First-principles data

crystal & space group & case & method & remark & result \\
\hline
BAl2As2Sb & #6 & - & DFT-r2SCAN & - & softest optical mode frequency at q = 0 (negative if unstable) 71.34 cm-1 \\
Be2PN3 & Cmc21 & Be vacancy & r2SCAN with HSE06 band edges & - & charge-state transition level (-1/-2) referenced to the VBM 2.56 eV; charge-state transition level (-1/-2) under the CBM 3.77 eV \\
LiMgVO4 & #63 & - & DFT-r2SCAN & - & square root of the per-axis mean-square displacement (MSD) of Li at 0 K 0.089 Å; square root of the per-axis mean-square displacement (MSD) of Mg at 0 K 0.052 Å; square root of the per-axis mean-square displacement (MSD) of V at 0 K 0.037 Å; square root of the per-axis mean-square displacement (MSD) of O at 0 K 0.057 Å \\
Y2RhSbO7 & Imma & holes & r2SCAN with spin–orbit coupling & - & peak τ-scaled power factor σS²/τ at 300 K 5.4 ×10¹⁰ W/(m K² s); peak τ-scaled power factor σS²/τ at 600 K 13 ×10¹⁰ W/(m K² s); peak τ-scaled power factor σS²/τ at 900 K 16 ×10¹⁰ W/(m K² s) \\
MgZr2O5 & Cmcm & - & DFT-HSE06 & - & calculated smallest valence-to-conduction band separation at the same k-point 6.17 eV; calculated SOC-corrected band gap 6.04 eV \\
Sc4MgRu3 & #123 & - & DFT-r2SCAN & metallic, and in good metals electrons carry most of the heat & Pugh ratio (K/G) 2.04; P-wave velocity VP 5.19 km s⁻¹; transverse elastic wave velocity vt 2.83 km s⁻¹; average elastic wave velocity vm 3.15 km s⁻¹; θD 356 K; minimum lattice thermal conductivity κ_min 0.87 W/(m K) \\
Cs3RhF7 & #127 & - & DFT-r2SCAN & - & Cs 5p electron count per atom (filled states) 5.9; occupied Cs 5p band centre relative to the VBM -5.94 eV; Rh 4d electron count per atom (filled states) 6.6; occupied Rh 4d band centre relative to the VBM -3.28 eV; F 2p electron count per atom (filled states) 5.6; occupied F 2p band centre relative to the VBM -3.11 eV \\
Ag9GaAl2 & #123 & - & DFT-r2SCAN & - & magnitude of the Al quadrupole coupling constant 0.327 MHz; position of the highest-frequency peak in the aluminum NQR spectrum 0.098 MHz \\
Ra3Y2Cu2PtO10 & #12 & - & r2SCAN+U & - & electric field gradient (EFG) Vzz at yttrium nuclei -6.60 ×10²¹ V/m²; EFG asymmetry parameter η at the Y site 0.92; electric field gradient (EFG) Vzz at copper nuclei -8.89 ×10²¹ V/m²; EFG asymmetry parameter η at the Cu site 0.25; magnitude of the Cu quadrupole coupling constant 47.3 MHz; position of the highest-frequency peak in the copper NQR spectrum 23.9 MHz \\
Sn3SiC & #8 & - & DFT-r2SCAN & - & average first-shell bond length around the Sn site 2.571 Å \\
La2Fe2I(10-14) surface & #194 & Fe2I-terminated, with 2 La beneath & r2SCAN+rVV10 & - & surface energy 1.0 J/m² \\
Sc2FeIr9 & #123 & 193Ir Mössbauer spectroscopy & DFT-r2SCAN & - & mean IS (vs. metallic Ir) 0.58 mm/s \\